According to r2SCAN, CuIn in P63/mmc has a conventional cell volume of 74.38 Å³, a number of atoms in the cell of 4 and a volume per atom of 18.60 Å³. At the r2SCAN level, Ba2HfPdO6 in Fm-3m shows a volume of the conventional unit cell (40 atoms) of 542.9 Å³. According to MACE-MPA-0 (machine-learned potential), tetragonal RbNa<sub>4</sub>CuO<sub>2</sub>Se in P4/mmm, #123 has a volume of the conventional unit cell (Z = 1) of 205.9 Å³ and a volume per atom of 22.88 Å³. According to HSE06, Cu5Pb in R32 has a unit cell volume (hexagonal axes) of 257.7 Å³ and a number of formula units Z of 3. At the PBEsol level, monoclinic In<sub>3</sub>P<sub>2</sub>As in Cc, #9 shows a unit cell volume (24 atoms) of 629.6 Å³. According to HSE06, tetragonal ordered KLiSe$_{0.25}$S$_{0.25}$Te$_{0.5}$ in #107 has a unit-cell volume of 635.6 Å³, a number of atoms in the cell of 24 and a volume per atom of 26.48 Å³. According to MACE-MPA-0 (machine-learned potential), monoclinic SiGe in C2/m, #12 has a cell volume of 347.5 Å³ and a number of formula units Z of 8. At the r2SCAN level, Ra3LaCoO6 in R-3c shows a unit cell volume (hexagonal axes, Z = 6) of 1147 Å³. At the PBE+D3(BJ)+SOC level, α-calcium fluoride shows a volume of the conventional unit cell of 163.1 Å³ and a number of formula units Z of 4. At the r²SCAN+D4 level, wurtzite AlP in P63mc shows a cell volume V (4 atoms) of 81.23 Å³ and a volume per atom of 20.31 Å³. According to HSE06, cubic K<sub>2</sub>YO<sub>6</sub>I in Fm-3m, #225 has a volume of the conventional unit cell (40 atoms) of 554.4 Å³. According to PBEsol, tetragonal Hf<sub>2</sub>MoAg in P4/mmm, #123 has a volume of the conventional unit cell (4 atoms) of 73.76 Å³. At the PBEsol level, V2Ru3Cu in P4/mmm shows a volume of the unit cell of 77.43 Å³, a number of formula units Z of 1 and a volume per atom of 12.91 Å³. At the PBEsol level, MgZnInAl2 in I4mm shows a unit cell volume of 198.3 Å³ and a number of atoms in the cell of 10. At the HSE06 level, tetragonal HgIn<sub>2</sub>Se<sub>4</sub> (mercury indium selenide) in P-42m, #111 shows a unit cell volume of 206.9 Å³ and a number of formula units Z of 1. According to PBE+U, orthorhombic YLu<sub>3</sub>V<sub>4</sub>O<sub>16</sub> in C222, #21 has a unit-cell volume (48 atoms) of 635.0 Å³ and a volume per atom of 13.23 Å³. At the PET-OMAD-S (machine-learned potential) level, CaMg in Cmmm shows a unit cell volume of 120.3 Å³ and a number of atoms in the cell of 4. According to PBEsol, rhombohedral CdZnSSe in R3m, #160 has a unit-cell volume (hexagonal axes) of 282.8 Å³ and a number of formula units Z of 3. According to r2SCAN, monoclinic Ta<sub>8</sub>ZrNb<sub>3</sub> in C2/m, #12 has a unit cell volume of 441.7 Å³, a number of formula units Z of 2 and a volume per atom of 18.40 Å³. According to r²SCAN+rVV10, monoclinic Ba<sub>11</sub>Cd<sub>6</sub>Sb<sub>12</sub> in C2/m, #12 has a volume of the conventional unit cell of 2094 Å³, a number of atoms in the cell of 58 and a volume per atom of 36.11 Å³. According to r2SCAN, B2 lithium chloride has a conventional cell volume of 34.81 Å³, a number of formula units Z of 1 and a volume per atom of 17.41 Å³. According to SevenNet-l3i5 (machine-learned potential), cubic TiSiO<sub>4</sub> (titanium orthosilicate) in F-43m, #216 has a unit-cell volume (24 atoms) of 503.8 Å³ and a volume per atom of 20.99 Å³. According to r2SCAN, triclinic Zn<sub>2</sub>PdV<sub>2</sub>O<sub>8</sub> in P-1, #2 has a cell volume of 162.4 Å³ and a number of atoms in the cell of 13. At the PET-OMat-S (machine-learned potential) level, rhombohedral Sc<sub>2</sub>SbTe in R-3m, #166 shows a volume of the unit cell (hexagonal axes, 12 atoms) of 307.8 Å³ and a volume per atom of 25.65 Å³. According to r²SCAN+D3(BJ), rhombohedral Pt<sub>3</sub>PdSe<sub>8</sub> in R-3m, #166 has a unit-cell volume (hexagonal axes) of 805.1 Å³ and a number of formula units Z of 3. At the r2SCAN level, triclinic Sc<sub>11</sub>Nb<sub>3</sub>O<sub>24</sub> in P1, #1 shows a unit cell volume of 431.7 Å³ and a number of formula units Z of 1. According to PBE, hexagonal HfWN<sub>2</sub> in P-6m2, #187 has a unit cell volume (4 atoms) of 43.81 Å³. According to r²SCAN+D3(BJ)-ATM, α-Ti in P63/mmc has a unit cell volume (2 atoms) of 34.12 Å³. At the PBEsol level, hexagonal Nb<sub>5</sub>As<sub>4</sub>Se in P-6m2, #187 shows a cell volume V of 171.6 Å³ and a number of atoms in the cell of 10. At the SevenNet-0 (machine-learned potential) level, rhombohedral SrSc<sub>2</sub>HfO<sub>6</sub> in R32, #155 shows a unit-cell volume (hexagonal axes) of 388.0 Å³, a number of atoms in the cell of 30 and a volume per atom of 12.93 Å³. According to CHGNet 0.3.0 (machine-learned potential), TiSnO4 in Pmn21 has a conventional cell volume of 139.3 Å³ and a number of atoms in the cell of 12. According to r2SCAN, MnRhPo in F-43m has a cell volume of 250.8 Å³ and a number of atoms in the cell of 12.